{"compound": "Ga3Pt4LaSr2", "space_group": "P-4m2, #115", "method": "r²SCAN", "density of states at the Fermi level [per eV per atom]": 0.65}
{"compound": "LiInRh4O8", "space_group": "F-43m", "method": "r²SCAN", "remark": "signs depend on the cell's orientation", "electronic contribution to the electro-optic coefficient r41 [pm/V]": -1.29}
{"compound": "cubic BAs", "method": "MS2", "Γ-point TO mode frequency [cm-1]": 717, "experiment": "zone-centre TO phonon 695 cm⁻¹ (zinc blende, Raman scattering)"}
{"compound": "fluorite-type Sn2Pt", "method": "r²SCAN", "vibrational free energy at 50 K [meV/atom]": 20, "vibrational free energy at 100 K [meV/atom]": 13, "vibrational free energy at 200 K [meV/atom]": -14, "vibrational free energy at 298 K [meV/atom]": -53, "vibrational free energy at 600 K [meV/atom]": -217, "vibrational free energy at 1000 K [meV/atom]": -495}
{"compound": "Al4CaBaO8", "space_group": "P-31m, #162", "system": "n-type carriers", "method": "HSE06 with spin–orbit coupling", "S (300 K, doping 1e+18 cm⁻³) [uV/K]": -376, "S (300 K, doping 1e+19 cm⁻³) [uV/K]": -188, "S (300 K, doping 1e+20 cm⁻³) [uV/K]": -54}
{"compound": "Zr2Co2In", "space_group": "P4/mbm", "system": "dilute Cu solute", "method": "r²SCAN", "remark": "it replaces Co; with a chemical potential of -0.11 eV for the replaced atom", "ΔH_sol (elemental solute reference) [eV]": -0.20}
{"compound": "HfZr4S3Se7", "space_group": "P3m1", "method": "vdW-DF2", "formation energy from the elements [eV per atom]": -1.50}
{"compound": "Zr2Nb2Pd", "space_group": "I4/mmm", "method": "r²SCAN", "interband imaginary permittivity ε″ at 3 eV": 15, "interband imaginary permittivity ε″ at 5 eV": 14}
{"compound": "CuCo5Sc6", "space_group": "Immm, #71", "method": "r²SCAN", "shear modulus [GPa]": 61.0, "Young modulus [GPa]": 151, "lateral contraction ratio ν": 0.24, "theoretical density [g/cc]": 5.48, "incompressibility K [GPa]": 95.6, "universal anisotropy index A^U": 0.00}
{"compound": "Cu2InGaTe4", "space_group": "I-42m", "system": "at 600 K", "method": "r²SCAN+rVV10", "intragranular κ_lat along the a axis (grain size 100 nm) [W/m-K]": 2.5, "b-axis lattice thermal conductivity of a single 100 nm grain [W/m-K]": 2.5, "c-axis κ_ph within one 100 nm crystallite [W/m-K]": 1.9}
{"compound": "SnZnCu2S3Se", "space_group": "P1, #1", "system": "+2% uniaxial deformation along [010]", "method": "GGA-PBEsol", "lowest optical phonon frequency at Γ (imaginary shown as negative) [cm-1]": 68.49}
{"compound": "CoHf5As3", "space_group": "Pnma, #62", "method": "r²SCAN", "volume [Å3/atom]": 18.4}